DFT results

With r²SCAN+D3(BJ)-ATM, we obtain for VMoN₂ (No. 187) a cell volume V (4 atoms) of 37.01 Å³.

With r2SCAN meta-GGA, we obtain for MnPt₂Se₆ (No. 12) a cell volume V (Z = 2) of 425.2 Å³.